DFT results

Formula	Space group	System	Method	Result
GaCr5Se8	F-43m	-	r²SCAN	energy above hull 6 meV/atom; cohesive energy 3.70 eV/atom; states at Fermi level 0.05 per eV per atom; unenhanced Sommerfeld coefficient 1.5 mJ/(mol K²); density 5.34 g/cm³
Na$_7$BiMg$_2$HgTeO$_{12}$	No. 3	-	first-order quasi-harmonic phonons in HSE06 (with r2SCAN's k-mesh correction)	mean linear thermal expansion at 300 K by HSE06 16.7 10⁻⁶/K; mean linear thermal expansion from 300 to 1000 K by HSE06 18.5 10⁻⁶/K; mean Grüneisen parameter at 300 K by HSE06 1.47; thermal pressure coefficient at 300 K by HSE06 4.07 MPa/K; Reuss bulk modulus at 300 K by HSE06 78.5 GPa; heat capacity at constant pressure at 300 K by HSE06 499 J/(mol K)
Rb2MnTe2	Ibam	-	r2SCAN+rVV10	vibrational entropy (50 K) 54.5 J/(mol K); vibrational entropy (100 K) 118.5 J/(mol K); vibrational entropy (200 K) 197.0 J/(mol K); vibrational entropy (298 K) 245.5 J/(mol K); vibrational entropy (600 K) 331.5 J/(mol K); vibrational entropy (1000 K) 395.0 J/(mol K)
lanthanum ruthenium zinc carbide LaRu$_2$Zn$_2$C	No. 123	-	PBEsol+DMFT	electronic heat capacity coefficient γ 7.404 mJ/(mol K²)
intermetallic Ba$_4$Sr$_5$	No. 193	-	r²SCAN	energy above hull 21 meV/atom; cohesive energy 1.90 eV/atom; states at Fermi level 0.75 per eV per atom; unenhanced Sommerfeld coefficient 15.84 mJ/(mol K²); density 3.00 g/cm³
intermetallic TiGaAl	No. 141	-	PBEsol+DMFT	electronic heat capacity coefficient γ 2.670 mJ/(mol K²)
Y4CTe2Se	P2/m	-	r²SCAN	energy above hull 14 meV/atom; cohesive energy 5.37 eV/atom; states at Fermi level 0.34 per eV per atom; unenhanced Sommerfeld coefficient 6.32 mJ/(mol K²); density 5.90 g/cm³; formation energy with spin-orbit coupling -1.465 eV/atom
intermetallic Hf$_2$MnGa	No. 123	-	r²SCAN	energy above hull 115 meV/atom; cohesive energy 4.99 eV/atom; states at Fermi level 0.19 per eV per atom; unenhanced Sommerfeld coefficient 1.76 mJ/(mol K²); density 11.9 g/cm³; formation energy with spin-orbit coupling -0.294 eV/atom
Mg2CuAg	P4/mmm	-	r²SCAN	energy above hull 45 meV/atom; cohesive energy 2.66 eV/atom; states at Fermi level 0.28 per eV per atom; unenhanced Sommerfeld coefficient 2.64 mJ/(mol K²); density 5.48 g/cm³
cerium rhodium silicide Ce$_2$Rh$_{15}$Si$_7$	No. 221	-	r²SCAN	energy above hull 0.0 meV/atom; cohesive energy 6.01 eV/atom; states at Fermi level 0.43 per eV per atom; unenhanced Sommerfeld coefficient 24.2 mJ/(mol K²); density 9.71 g/cm³
palladium antimonide Pd$_3$Sb	No. 221	using the Ni$_3$Sb cell parameters	PBEsol+DMFT	electronic heat capacity coefficient γ 5.460 mJ/(mol K²)
intermetallic ScRh$_5$Ga$_4$	No. 123	-	r²SCAN	energy above hull 63 meV/atom; cohesive energy 5.06 eV/atom; states at Fermi level 0.36 per eV per atom; unenhanced Sommerfeld coefficient 8.6 mJ/(mol K²); density 9.88 g/cm³
intermetallic Hf$_3$Zr$_3$CoGa$_2$	No. 189	-	r²SCAN	energy above hull 13 meV/atom; cohesive energy 5.60 eV/atom; states at Fermi level 1.04 per eV per atom; unenhanced Sommerfeld coefficient 22.14 mJ/(mol K²); density 9.53 g/cm³; formation energy with spin-orbit coupling -0.429 eV/atom
Ta3VW2C3	P3m1	-	PBEsol+DMFT	electronic heat capacity coefficient γ 9.531 mJ/(mol K²)
francium zinc americium telluride FrZnAmTe$_3$	No. 63	-	r2SCAN+rVV10	energy above hull 2 meV/atom; states at Fermi level 0.41 per eV per atom; unenhanced Sommerfeld coefficient 5.76 mJ/(mol K²); density 6.76 g/cm³; formation energy with spin-orbit coupling -1.146 eV/atom
intermetallic CaYAuGa	No. 99	-	r²SCAN	energy above hull 83 meV/atom; cohesive energy 3.84 eV/atom; states at Fermi level 0.46 per eV per atom; unenhanced Sommerfeld coefficient 4.36 mJ/(mol K²); density 6.98 g/cm³; formation energy with spin-orbit coupling -0.735 eV/atom